Simulation summary

Calculations on V2Ti2ZrN5 in I4/mmm with PBEsol yield a unit cell volume (Z = 2) of 191.6 Å³.
Calculations on Cs4Ag2WSiS8 in C2 with HSE06 yield a conventional cell volume of 1054 Å³, a number of atoms in the cell of 32 and a volume per atom of 32.93 Å³.
With SevenNet-0 (machine-learned potential), we obtain for Pb2ZrHfO6 in P4mm a cell volume of 148.8 Å³ and a number of formula units Z of 1.
Calculations on Sn2CdO5 in Cmcm with r²SCAN yield a unit-cell volume (Z = 4) of 450.1 Å³.
With LDA, we obtain for MnTe2 in Pa-3 a conventional cell volume of 243.6 Å³ and a number of formula units Z of 4.
Calculations on copper tungsten selenide (Cu2WSe4) in I-42m with r2SCAN+rVV10 yield a unit-cell volume (14 atoms) of 329.3 Å³.
Calculations on PtPdTe2 in Pmmm with PBEsol yield a unit cell volume (Z = 1) of 106.6 Å³.
Calculations on Co2KO4 in Pmmn with r2SCAN+U yield a volume of the unit cell of 343.8 Å³ and a number of formula units Z of 4.
With r²SCAN, we obtain for CaZrSb in I4/mmm a unit cell volume of 322.6 Å³ and a number of atoms in the cell of 12.
Calculations on Ir2YSi2 in P4/nmm with r²SCAN yield a cell volume of 165.7 Å³ and a number of atoms in the cell of 10.
Calculations on Pt2MoSi3 in Pmc21 with r2SCAN+rVV10 yield a unit-cell volume of 175.3 Å³ and a number of atoms in the cell of 12.
Calculations on Sr4ScTaO8 in Cmmm with r²SCAN yield a unit-cell volume (28 atoms) of 410.5 Å³.
Calculations on Y2C2Se in C2/c with r²SCAN yield a unit cell volume of 366.0 Å³, a number of formula units Z of 4 and a volume per atom of 18.30 Å³.
Calculations on Al2Mo in Fm-3m with AM05 (remark: doubtful) yield a volume of the conventional unit cell of 217.9 Å³ and a number of atoms in the cell of 12.
With PET-OMat-S (machine-learned potential), we obtain for C14 Laves phase Fe2Ti in P63/mmc a cell volume V (12 atoms) of 152.1 Å³ and a volume per atom of 12.68 Å³.
With PET-OMAD-S (machine-learned potential), we obtain for Zn3CdSe3Te in Cm a unit-cell volume of 402.3 Å³ and a number of atoms in the cell of 16.